LiS₂Sm [R-3m] by HISS => largest local magnetic moment (spin contribution) 5.238 μ_B
MnAu2Ga [Fm-3m], on the lattice of MnRh2Ga by r²SCAN => largest local magnetic moment (spin contribution) 3.800 μ_B, Voigt-Reuss-Hill Poisson ratio ν_VRH 0.438
BiMoO₄(010) surface [Pnc2], 5.4-Å-thick slab by GGA-PBEsol (remark: doubtful: differences from other cells or methods may come from unequal k-meshes, smearings or other settings) => largest local magnetic moment (spin contribution) 0.000 μ_B
AlNi₄W [F-43m], cell parameters taken from WMn₄Al by vdW-DF-cx (remark: doubtful) => largest local magnetic moment (spin contribution) 0.092 μ_B